First-principles data

crystal & space group & method & theoretical density [g cm⁻³] & E$_{hull}$ (compound itself excluded from the hull) [meV per atom] & cohesive energy per atom [eV per atom] & DOS(E$_F$) [per eV per atom] \\
\hline
monoclinic HfNi$_2$N & P2$_1$/c, No. 14 & r2SCAN & 11.38 & 54 & 6.03 & 0.71 \\